delafossite copper indium oxide in #166 / DFT (PBEsol) / lowest zone-center optical phonon frequency (negative if imaginary) 122.5 cm⁻¹ / 300 K lattice thermal conductivity (LTC) transverse to the c axis 22.65 W m⁻¹ K⁻¹
β-carborundum, +2.4% [110] uniaxial strain / DFT (PBEsol) (remark: doubtful: differences from other cells or methods may come from unequal k-meshes, smearings or other settings) / electron effective mass 0.30 mₑ; vs expt.: unstrained SiC (zincblende, F-43m): electron mass = 0.31 m_e
ordered Mg0.5Cd0.5Ag in #225 / PET-OMAD-S (machine-learned potential) / bulk modulus B 80 GPa
CaNbO3 in Pnma / PBEsol+DMFT at 600 K, paramagnetic / ratio of the DMFT effective mass to the band mass 1.4 / Sommerfeld coefficient γ per formula unit from DMFT 7.5 mJ/(mol K²) / largest single-axis instantaneous local moment from dynamical mean-field theory 1.50 μB / largest long-time local moment (z component, paramagnetic DMFT) 0.3 μB / energy gap from paramagnetic DMFT 0.0 eV
Mo-Al compound Mo3Al in #221 / EAM (force field) / bulk modulus B 124 GPa
LiAlPBr in P63mc / MACE-MPA-0 (machine-learned potential) / E_form -0.30 eV atom⁻¹
manganese vanadium oxide (Mn2V4O13) in #5 / r2SCAN+U / E_form -2.19 eV atom⁻¹
Li-Ni-Al compound LiNiAl2 in #225 / r2SCAN, for the best-conducting or the mean polarisation / energy ħω_pl of the lowest plasma resonance (highest-conductivity or mean polarisation) 1.79 eV